Calculated properties

## PtTe/1L BiOI
r2SCAN+rVV10 results
unrelaxed work of separation W_sep: 0.252 J m⁻²
interlayer spacing at the contact: 3.642 angstrom
WF of the contact: 4.776 eV
vacuum level with the sheet relative to that without it: -0.043 eV

## Ru(11-20)/1L ZrSe₃
r2SCAN+rVV10 results
remark: the sheet didn't stay whole
unrelaxed work of separation W_sep: 3.174 J m⁻²
interlayer spacing at the contact: 1.781 angstrom
WF of the contact: 4.432 eV
vacuum level with the sheet relative to that without it: 0.682 eV